First-principles data

1. NaAuH2 (R-3m): r2SCAN energy above hull 0.0 meV/atom, cohesive energy 2.53 eV/atom, density 6.38 g/cm³, formation energy with spin-orbit coupling -0.231 eV/atom
2. K$_{2}$Se$_{4}$SnSr (I$\bar{4}$2m, No. 121): r2SCAN+rVV10 energy above hull 19 meV/atom, cohesive energy 3.62 eV/atom, density 4.24 g/cm³, formation energy with spin-orbit coupling -1.365 eV/atom
3. Li$_{2}$NbOs$_{2}$Si$_{2}$Ta (P$\bar{4}$m2, No. 115): r2SCAN energy above hull 0.0 meV/atom, cohesive energy 5.92 eV/atom, density 10.9 g/cm³, formation energy with spin-orbit coupling -0.523 eV/atom
4. Co$_{2}$Cs$_{3}$F$_{8}$Tl (P$\bar{3}$m1, No. 164): r2SCAN+U energy above hull 86 meV/atom, density 4.73 g/cm³, formation energy with spin-orbit coupling -2.490 eV/atom
5. BiCl$_{2}$I (C2/m, No. 12): r2SCAN+rVV10 energy above hull 24 meV/atom, cohesive energy 2.62 eV/atom, density 4.79 g/cm³, formation energy with spin-orbit coupling -0.871 eV/atom
6. C$_{14}$H$_{16}$N$_{6}$O$_{4}$ (P2$_{1}$, No. 4): r2SCAN+rVV10 energy above hull 363 meV/atom, cohesive energy 4.73 eV/atom, density 1.47 g/cm³
7. BaCaS$_{2}$ (P4/nmm, No. 129): r2SCAN+rVV10 energy above hull 90 meV/atom, cohesive energy 5.03 eV/atom, density 3.56 g/cm³
8. KMgO$_{8}$S$_{2}$ (P$\bar{1}$, No. 2): r2SCAN energy above hull 70 meV/atom, cohesive energy 4.43 eV/atom, density 2.60 g/cm³